Simulation summary

Q: What does DFT-PBEsol give for TlPbI3 (Pnma)?
A: The electron effective mass is 0.29 m0.